At the PW91 level, Mg3S2Se (space group P3m1) shows a conventional cell volume of 145.4 Å³ and a number of formula units Z of 1.
At the DFT-PBE level, CeNi$_{2}$GaP (space group No. 42) shows a unit cell volume of 321.3 Å³ and a number of formula units Z of 4.
At the DFT-r2SCAN level, ScNiCr$_{2}$O$_{6}$ (space group No. 146) shows a volume of the conventional unit cell (hexagonal axes) of 299.7 Å³, a number of formula units Z of 3 and a volume per atom of 9.991 Å³.
According to r2SCAN+U, MnO (manganese monoxide) (space group No. 215) has a volume of the unit cell (Z = 4) of 133.4 Å³.
At the DFT-HSE06 level, Ca$_{4}$La$_{4}$IrRu (space group No. 139) shows a cell volume V (20 atoms) of 735.2 Å³ and a volume per atom of 36.76 Å³.
According to DFT-r2SCAN, Sc$_{2}$TiN$_{3}$ (space group No. 139) has a volume of the unit cell (12 atoms) of 127.9 Å³.
According to DFT-PBEsol, WHf$_{3}$O$_{8}$ (space group No. 71) has a unit cell volume (Z = 2) of 290.1 Å³ and a volume per atom of 12.09 Å³.
According to DFT-PBEsol, YScTa2O8 (space group P2) has a unit cell volume of 144.5 Å³, a number of formula units Z of 1 and a volume per atom of 12.04 Å³.
According to DFT-r2SCAN, RuRh$_{2}$Pt$_{6}$ (space group No. 12) has a cell volume V (Z = 2) of 265.9 Å³ and a volume per atom of 14.77 Å³.
According to PET-MAD-S 1.6 (machine-learned potential), rock-salt SnSe (space group Fm-3m) has a cell volume V (8 atoms) of 219.2 Å³.
According to DFT-r2SCAN, PbFe2S4 (space group I4/m) has a volume of the conventional unit cell (14 atoms) of 315.0 Å³.
At the DFT (LDA) level, HfSnO (space group No. 156) shows a cell volume of 58.79 Å³, a number of atoms in the cell of 3 and a volume per atom of 19.60 Å³.
According to vdW-DF, MgAg2TiSe4 (space group I-4) has a cell volume V (Z = 2) of 459.6 Å³.
At the DFT-PBEsol level, Nb6Mo5Pt (space group Immm) shows a volume of the unit cell (Z = 2) of 389.8 Å³ and a volume per atom of 16.24 Å³.
At the PBE+rVV10L level, 3C-SiC (space group F-43m) shows a volume of the unit cell (Z = 4) of 83.67 Å³.
At the r2SCAN+rVV10 level, MgCu$_{2}$ (space group No. 227) shows a volume of the conventional unit cell of 333.4 Å³ and a number of atoms in the cell of 24.